DFT results

At the DFT (r2SCAN) level, In3LaPd4 in No. 166 shows an electrons per atom (filled shells, La 5d) of 1.9, a band centre from the Fermi level (filled shells, La 5d) of -2.06 eV, an electrons per atom (filled shells, La 4f) of 0.2, a band centre from the Fermi level (filled shells, La 4f) of -1.87 eV, an electrons per atom (filled shells, Pd 4d) of 9.3 and a band centre from the Fermi level (filled shells, Pd 4d) of -3.15 eV.

According to DFT (r2SCAN), Na3OS3V in No. 36 has an electrons per atom (filled shells, V 3d) of 3.5, a band centre from the valence band top (filled shells, V 3d) of -2.77 eV, an electrons per atom (filled shells, O 2p) of 4.8, a band centre from the valence band top (filled shells, O 2p) of -3.47 eV, an electrons per atom (filled shells, S 3p) of 4.9 and a band centre from the valence band top (filled shells, S 3p) of -1.39 eV.

According to DFT (r2SCAN), GaMn3Pt4 in No. 139 has an electrons per atom (filled shells, Ga 4p) of 2.5 and a band centre from the Fermi level (filled shells, Ga 4p) of -4.68 eV.

At the DFT (r2SCAN) level, CuDy3GeSe7 in No. 173 shows an electrons per atom (filled shells, Se 4p) of 4.6 and a band centre from the valence band top (filled shells, Se 4p) of -2.63 eV.